DFT results

When BaPd in P6₃/mmc is calculated with r²SCAN, the unit cell volume (8 atoms) is 310.0 Å³ and the volume per atom is 38.75 Å³.
When PbTe₄Zn₃ in P-43m is calculated with TPSSh, the unit cell volume is 264.6 Å³ and the number of atoms in the cell is 8.
We ran HSE06 on BaIn₄P₄Sr₃ in I4mm and found that its unit cell volume is 725.9 Å³, its number of atoms in the cell is 24 and its volume per atom is 30.25 Å³.
When Cu₃FeHfLaO₁₂Ti₂ in P-1 is calculated with r2SCAN+U, the unit cell volume is 215.2 Å³ and the number of atoms in the cell is 20.